r²SCANh run on Ga2Te (P41212) finished: total spin moment = 0.00 μB/formula unit
r²SCAN run on MgSeO₃·3H₂O (P2₁3) finished: net moment = 0.00 μB/formula unit
r²SCAN+rVV10 run on KYO₂ (P6₃/mmc) finished: net moment = 0.00 μB/formula unit
r²SCAN run on YZr₄N₄ (I4/m) finished: net moment per formula unit = 0.00 μB
PBEsol run on VAu (P4/mmm) finished: magnetic moment per formula unit = 0.00 μB
r²SCAN+rVV10 run on CsHf₁₂B₁₆Sb₈ (P-3m1) finished: magnetic moment = 0.00 μB per formula unit
r²SCAN run on Ti₂Nb₂Al₄Si₂C₉ (P-3m1) finished: magnetic moment per formula unit = 0.00 μB
r²SCAN run on BaLaCuS₃ (Pnma) finished: net moment per formula unit = 0.00 μB